Computed values

formula  space group  system  method  median free path of the heat carriers [nm]  median group velocity v_g of the heat carriers [km s⁻¹]  thermal-conductivity-weighted median phonon lifetime [ps]
ordered CdTe₀.₂₅S₀.₇₅  R3m  at T = 300 K  r2SCAN+rVV10  35  1.6  23
Sc₂Ti₂O₇ (scandium titanium oxide)  C2/m  at T = 300 K  r2SCAN  44  3.7  10